Pb2HfSnO6 (Fm-3m)
functional: PBEsol
cell volume V (40 atoms): 547.0 Å³

ScAlN2 (C2/m)
functional: HSE06
unit-cell volume: 183.8 Å³
number of formula units Z: 4

Ni5Al3 (No. 65)
functional: LDA
volume of the conventional unit cell (Z = 2): 173.8 Å³

Ga2In2PAs3 (No. 25)
functional: PBEsol
cell volume V: 197.2 Å³
number of atoms in the cell: 8